First-principles data

Crystal  Space group  Method  Remark  Net moment [μB/formula unit]
trigonal Al2Pb2Ba2O7  P-3m1  HSE06  -  0.00
cubic U2KRbO6  Fm-3m  r2SCAN  -  0.00
Cd2MnI2Cl4  C2/m  optPBE-vdW  another spin order may be lower  5.00
orthorhombic RbPbBr3 (rubidium tribromoplumbate)  Pnma  PBE  -  0.00
orthorhombic PtCe  Cmcm  rev-vdW-DF2  -  0.6
Hg3CoO2F6  R-3m  r2SCAN+rVV10  -  0.15
shandite-type Pb2Pd3S2  -  r2SCAN+rVV10  -  0.00
orthorhombic perovskite strontium metaplumbate  -  r2SCAN  -  0.00
hexagonal TiAs (titanium monoarsenide)  P63/mmc  LAK  -  0.00
cubic CoFe3N  Pm-3m  PBE  -  8.84
monoclinic PaCr2Li3Se6  C2/m  r2SCAN  -  8.00
cubic Tl3OCl  Pm-3m  HSE06  -  0.00
ZnBeO2  Pmc21  PBE  -  0.00
TiTaN  P3m1  r2SCAN  -  0.00
orthorhombic VFeCoO4  Imma  r2SCAN  -  0.00
tetragonal Al2CoIr2FeMn2  P-4m2  vdW-DF-cx  another spin order may be lower  7.01